{"formula": "NaGaGe2O6", "sg": "C2/c", "case": "electrons", "xc": "r2SCAN + SOC", "Seebeck coefficient at 900 K (doping 1e+18 per cm³) [μV/K]": -499, "Seebeck coefficient at 900 K (doping 1e+19 per cm³) [μV/K]": -304, "Seebeck coefficient at 900 K (doping 1e+20 per cm³) [μV/K]": -129}
{"formula": "hexagonal RbScSe₂O₆", "sg": "P6₃mc, #186", "xc": "r2SCAN meta-GGA", "highest polar longitudinal frequency [cm-1]": 918}
{"formula": "CuS₂(100)/BaHfN₂(001) junction", "xc": "r2SCAN+rVV10", "shortest distance across [Å]": 3.21, "interface dipole [eV]": 3.17}
{"formula": "Zr2TaPd9", "sg": "P4/mmm", "xc": "r2SCAN meta-GGA", "nearest neighbours (Pd–Pd) [Å]": 2.77, "nearest neighbours (Ta–Pd) [Å]": 2.77, "nearest neighbours (Zr–Pd) [Å]": 2.81}
{"formula": "LaBiV2O8", "sg": "I-4m2", "xc": "r2SCAN meta-GGA", "remark": "signs depend on the cell's orientation", "piezoelectric stress coefficient (e15) [C/m²]": 0.74, "piezoelectric stress coefficient (e31) [C/m²]": 1.62}
{"formula": "Y3CoAg2", "sg": "P4/mmm", "xc": "r2SCAN+SOC", "net moment [μB/atom]": 0.11}
{"formula": "tetragonal strontium calcium palladium germanide (SrCaPd₅Ge₂)", "sg": "P4/mmm, #123", "xc": "r2SCAN meta-GGA", "plasma frequency [eV]": 4.30, "rms Fermi velocity [×10⁵ m/s]": 5.36, "resistivity times mean free path [×10⁻¹⁶ Ω m²]": 15.7, "lowest plasma frequency [eV]": 4.29, "highest plasma frequency [eV]": 4.32, "resistivity times mean free path along best axis [×10⁻¹⁶ Ω m²]": 15.1}
{"formula": "cubic InPO₄", "sg": "F4̄3m, #216", "xc": "r2SCAN meta-GGA", "energy of formation [eV/atom]": -2.05}
{"formula": "tetragonal MnPd₈ intermetallic", "sg": "I4/mmm, #139", "case": "neutral palladium-site vacancy (next to 2 Mn and 10 Pd), 27-atom cell, Mn-rich growth conditions", "xc": "MACE-MPA-0 (machine-learned potential)", "defect formation energy [eV]": 1.16}
{"formula": "cubic magnesium zinc selenide (Mg₃ZnSe₄)", "sg": "P4̄3m, #215", "case": "iron dopant on a magnesium site, optimal growth conditions for forming the defect", "xc": "r2SCAN+rVV10 with HSE06 band edges", "formation energy with Fermi level at valence band top (charge +2) [eV]": -0.20, "formation energy with Fermi level at valence band top (charge +1) [eV]": -0.88, "formation energy with Fermi level at valence band top (charge 0) [eV]": 0.35, "formation energy with Fermi level at valence band top (charge -1) [eV]": 3.56}
{"formula": "triclinic AgH₂As₃O₉", "sg": "P1̄, #2", "xc": "r2SCAN + SOC", "valence spin splitting [meV]": 0.00, "valence spin splitting coefficient α [eV Å]": 0.00, "conduction spin splitting [meV]": 0.00, "conduction spin splitting coefficient α [eV Å]": 0.00}
{"formula": "trigonal BiCsTeO₆", "sg": "P312, #149", "xc": "HSE06 hybrid DFT", "calculated least direct gap [eV]": 3.15, "calculated band gap with spin-orbit coupling [eV]": 3.04, "calculated least direct gap with spin-orbit coupling [eV]": 3.17}
{"formula": "Fr2LiGa3F12", "sg": "R-3m", "xc": "r2SCAN meta-GGA", "field gradient Vzz (Ga) [×10²¹ V/m²]": -9.32, "field gradient's asymmetry (Ga)": 0.00, "quadrupole coupling size (Ga) [MHz]": 38.5, "highest NQR line (Ga) [MHz]": 19.3}
{"formula": "tetragonal Al₂IrRhMn₂Ti₂", "sg": "P4̄m2, #115", "xc": "r2SCAN + SOC", "magnetic anisotropy constant [MJ/m³]": 0.51, "magnetic anisotropy energy [meV per magnetic atom]": 0.35}
{"formula": "Ag2ZnSnS4", "sg": "I-4", "case": "at 4 GPa", "xc": "HSE06 hybrid DFT", "remark": "without LO-TO splitting", "top optical phonon [cm-1]": 371}
{"formula": "tetragonal In₂Pt₆BP", "sg": "I4mm, #107", "xc": "r2SCAN meta-GGA", "shear modulus [GPa]": 41.8, "Young's modulus [GPa]": 113, "Poisson ratio": 0.36, "density [g/cm³]": 14, "hydrostatic bulk modulus [GPa]": 127, "universal anisotropy index": 2.1}
{"formula": "orthorhombic magnesium mercury oxide (Mg₃HgO₄)", "sg": "Cmmm, #65", "case": "mercury-site vacancy", "xc": "r2SCAN with HSE06 band edges", "remark": "further charges may be stable", "unpaired electrons (charge -1)": 1, "unpaired electrons (charge -2)": 0.00}
{"formula": "orthorhombic YTaPd₂Sn₂ intermetallic", "sg": "Pmn2₁, #31", "xc": "r2SCAN meta-GGA", "nearest neighbours (Ta–Pd) [Å]": 2.56, "nearest neighbours (Pd–Sn) [Å]": 2.64, "nearest neighbours (Y–Pd) [Å]": 2.82}
{"formula": "orthorhombic technetium iron silicide (Tc₂FeSi)", "sg": "Pmn2₁, #31", "xc": "r2SCAN meta-GGA", "remark": "the magnetic order is undecided", "largest atomic moment [μB]": 2.47, "magnetisation [T]": 0.00, "size of the spin polarisation at Fermi level [%]": 0.00}
{"formula": "trigonal Al₃InN₂As₂", "sg": "P3m1, #156", "case": "sheared by +1.2% between the [11̄00] and [112̄0] axes", "xc": "HSE12s", "density of states within about 0.2 eV of the Fermi level [states/eV per atom]": 0.036, "energy relative to the unstrained cell [meV/atom]": 0.292, "shear stress [GPa]": 0.467}
{"formula": "VRh3", "sg": "Pm-3m", "xc": "r2SCAN meta-GGA", "shear modulus [GPa]": 170, "Young's modulus [GPa]": 425}
{"formula": "tetragonal HfTi₄Bi₄ intermetallic", "sg": "I4/m, #87", "case": "(110) surface plane", "xc": "r2SCAN meta-GGA", "remark": "on (110), N next to Ti, H to Bi and Ti", "barrier to splitting adsorbed NH3 in r2SCAN [eV]": 1.58, "barrier to splitting gaseous NH3 in r2SCAN [eV]": 0.44, "transition-state energy for splitting NH3 in r2SCAN [eV]": 0.44}
{"formula": "orthorhombic silver chromium zirconium sulfide (AgCrZrS₄)", "sg": "Imma, #74", "xc": "r2SCAN meta-GGA", "bulk over shear modulus": 3.01, "longitudinal sound speed [km/s]": 5.12, "transverse sound speed [km/s]": 2.46, "mean sound speed [km/s]": 2.76, "Debye temperature [K]": 300, "minimum lattice thermal conductivity [W/(m K)]": 0.74}
{"formula": "tetragonal yttrium rhodium palladium boride (YRh₂PdB)", "sg": "P4/mmm, #123", "xc": "r2SCAN meta-GGA", "reflectance (450 nm) [%]": 58, "reflectance (550 nm) [%]": 60, "reflectance (633 nm) [%]": 57, "reflectance (650 nm) [%]": 57}